TaFe5Pt6 [Cmmm]
functional: DFT (r2SCAN)
calculated band gap in the presence of spin-orbit coupling: 0.00 eV

Zr3CoAu [C2/m]
functional: DFT (r2SCAN)
calculated band gap in the presence of spin-orbit coupling: 0.00 eV

SrIr2In9 [P6/mmm]
functional: DFT (r2SCAN)
calculated band gap in the presence of spin-orbit coupling: 0.00 eV

HfZrCoCu [Amm2]
functional: DFT (r2SCAN)
calculated band gap in the presence of spin-orbit coupling: 0.00 eV

Hf6CuSb2 [P-62m]
functional: DFT (r2SCAN)
calculated band gap in the presence of spin-orbit coupling: 0.00 eV

HfNbCr4 [F-43m]
functional: DFT (r2SCAN)
calculated band gap in the presence of spin-orbit coupling: 0.00 eV

PbMg17Zn18Se18S18 [P3m1]
functional: HSEsol
calculated band gap in the presence of spin-orbit coupling: 2.23 eV
mass density: 3.86 g/cm^3
ΔE vs. competing phases: 55 meV atom⁻¹

Ni5SiSb [P4/mmm]
functional: DFT (r2SCAN)
calculated band gap in the presence of spin-orbit coupling: 0.00 eV

ScGaTe2 [R-3m]
functional: hybrid DFT (HSE06)
calculated band gap in the presence of spin-orbit coupling: 0.00 eV

SmY2Ta3O12 [C2/c]
functional: hybrid DFT (HSE06)
remark: 4f levels left out
calculated band gap in the presence of spin-orbit coupling: 5.70 eV

Y8SnSb3Te4 [R-3m]
functional: r²SCAN+rVV10
calculated band gap in the presence of spin-orbit coupling: 0.00 eV

ZnMnSnSe4 [Imma]
functional: DFT (r2SCAN)
calculated band gap in the presence of spin-orbit coupling: 0.00 eV